Computed values

Cs2RbMg2Br7 in I4/mmm
functional: r2SCAN+rVV10
mean Bader charge on cesium atoms: 0.85 e
mean Bader charge on rubidium atoms: 0.87 e
mean Bader charge on magnesium atoms: 1.72 e
mean Bader charge on bromine atoms: -0.86 e

Ba5Mg18Si13 in P-62m
functional: r2SCAN meta-GGA
mean Bader charge on barium atoms: 1.18 e
mean Bader charge on magnesium atoms: 1.52 e
mean Bader charge on silicon atoms: -2.56 e

δ-yttrium(II) hydride
functional: r2SCAN meta-GGA
mean Bader charge on yttrium atoms: 1.74 e
mean Bader charge on hydrogen atoms: -0.87 e

Ba2AcNpO6 in #14
functional: r2SCAN+U
mean Bader charge on barium atoms: 1.57 e
mean Bader charge on actinium atoms: 2.24 e
mean Bader charge on neptunium atoms: 2.66 e
mean Bader charge on oxygen atoms: -1.34 e

Pd8Ga2Si in C2/m
functional: r2SCAN meta-GGA
mean Bader charge on palladium atoms: -0.30 e
mean Bader charge on gallium atoms: 0.66 e
mean Bader charge on silicon atoms: 1.05 e

CaCuAu in #187
functional: r2SCAN meta-GGA
mean Bader charge on calcium atoms: 1.43 e
mean Bader charge on copper atoms: -0.29 e
mean Bader charge on gold atoms: -1.14 e

WPt6Ag in #123
functional: r2SCAN meta-GGA
mean Bader charge on tungsten atoms: 1.49 e
mean Bader charge on platinum atoms: -0.29 e
mean Bader charge on silver atoms: 0.27 e

HfFeP in #189
functional: r2SCAN meta-GGA
mean Bader charge on hafnium atoms: 1.61 e
mean Bader charge on iron atoms: -0.02 e
mean Bader charge on phosphorus atoms: -1.58 e